DFT results

| Formula | Symmetry | Functional | Remark | Result |
|---|---|---|---|---|
| RaTaNbSe₄ | Pm, #6 | HSE06 | - | magnetic moment 0.00 μB per atom |
| YMgCo | C2/m | r²SCAN | - | ρ × λ (worst axis) 45.8 ×10⁻¹⁶ Ω m² |
| YRuP | P-62m, #189 | r²SCAN | metallic, and in good metals electrons carry most of the heat | bulk-to-shear modulus ratio 1.81; longitudinal sound velocity vL 6.09 km/s; transverse sound velocity 3.44 km/s; vm 3.83 km/s; Debye temp. 443 K; κ_min 1.1 W/(m·K) |
| CdIn₂SnAs₄ | I-42m, #121 | r2SCAN+rVV10 | - | specific heat capacity at room temperature 0.251 J/g·K |